crystal & space group & theory & result & experimental value \\
\hline
Hf(CN$_{2}$)$_{2}$ & Pbcn, orthorhombic & r²SCAN & convex hull distance ΔE$_{hull}$ 25 meV atom⁻¹; energy of cohesion 6.45 eV/atom; density 3.80 g/cc; energy of formation including the spin-orbit interaction -0.625 eV/atom & - \\
CdTe & Pnma, orthorhombic & r²SCAN+rVV10 & convex hull distance ΔE$_{hull}$ 79 meV atom⁻¹; energy of cohesion 2.35 eV/atom; density 6.04 g/cc; energy of formation including the spin-orbit interaction -0.430 eV/atom & CdTe (F-43m): cohesive energy 96 kcal/mol (four-coordinate structure), density 5.86 g/cm³ (300 K); CdTe (ZnS type, F-43m): formation enthalpy -24.33 kcal/mol (298 K) \\
Cs$_{2}$SiBrCl$_{5}$ & I4mm, tetragonal & r²SCAN+rVV10 & convex hull distance ΔE$_{hull}$ 15 meV atom⁻¹; energy of cohesion 3.41 eV/atom; density 3.47 g/cc & - \\
Rb$_{2}$ScInBr$_{6}$ & R-3, rhombohedral & r²SCAN+rVV10 & convex hull distance ΔE$_{hull}$ 36 meV atom⁻¹; energy of cohesion 3.47 eV/atom; density 3.82 g/cc & - \\